Computed values

| formula | space group | method | remark | result |
|---|---|---|---|---|
| Mn$_3$SnO$_6$ | Pc | r²SCAN+U | - | valence-band separation E$_{v1}$ − E$_{v2}$ within the VBM spin channel 0.41 eV |
| Ga$_2$Ti$_2$O$_7$ | P2$_1$/c | DFT-r2SCAN | - | 11 component of the elastic stiffness tensor in Voigt notation 213 GPa; 12 component of the elastic stiffness tensor in Voigt notation 78.4 GPa; 13 component of the elastic stiffness tensor in Voigt notation 56.3 GPa; 22 component of the elastic stiffness tensor in Voigt notation 178 GPa; 23 component of the elastic stiffness tensor in Voigt notation 43.5 GPa; 33 component of the elastic stiffness tensor in Voigt notation 167 GPa |
| cubic ScPt$_3$ (111) on hexagonal perovskite Ba$_5$Ta$_4$O$_{15}$ (0001) | - | r²SCAN+rVV10 | this method failed a lab check: work of separation | W$_{sep}$ 1.14 J m⁻² |
| YPdAs$_2$ | P4/nmm | DFT-r2SCAN | - | mean energy of the filled arsenic 4p states measured from the Fermi level -3.34 eV |
| MgMnB$_2$O$_5$ | P$\bar{1}$ | DFT-HSE06 | - | volume per atom 10.0 Å³/atom |
| AcAuSbH | P3m1 | DFT-r2SCAN | - | band gap pressure coefficient -20.9 meV/GPa; calculated band gap volume deformation potential 1.45 eV; calculated slope of the minimum direct gap vs. ln(V/V$_0$) -2.38 eV; bulk modulus 69.3 GPa |
| GeOSe | P$\bar{4}$ | DFT-r2SCAN | - | valence-band hole effective mass within the ab plane 0.84 m_0; hole mass parallel to the c-axis 19 m_0 |
| Y$_2$CuGaGe$_2$ | Pmm2 | DFT-r2SCAN | - | 44 component of the elastic stiffness tensor in Voigt notation 68.8 GPa; 55 component of the elastic stiffness tensor in Voigt notation 60.0 GPa; 66 component of the elastic stiffness tensor in Voigt notation 60.2 GPa |
| Pd$_2$AuIn$_3$ | P$\bar{3}$m1 | HSE12s | - | DOS near E$_F$ (about ±0.2 eV) 0.219 states/eV per atom |
| C$_{17}$H$_{10}$AgF$_5$N$_4$O$_2$ | P$\bar{1}$ | r²SCAN+rVV10 | - | Ag-site V$_{zz}$ 9.02 ×10²¹ V/m²; η$_Q$(Ag) 0.35 |
| NiPt$_2$Au | P4/mmm | DFT-r2SCAN | - | C$_{abs}$/V of a small sphere in water (400–700 nm) 16 μm²/μm³; C$_{abs}$/V of a small sphere in water (700–1350 nm) 3.2 μm²/μm³ |
| Hf4CuNi3Ge8 | I-42m | PET-OMat-S (machine-learned potential) | - | Voigt–Reuss–Hill shear modulus 66.53 GPa; Young's modulus (Voigt–Reuss–Hill average) 169.9 GPa; elastic constant C$_{11}$ 223.4 GPa; elastic constant C$_{12}$ 60.12 GPa; elastic constant C$_{13}$ 99.93 GPa; elastic constant C$_{33}$ 175.3 GPa |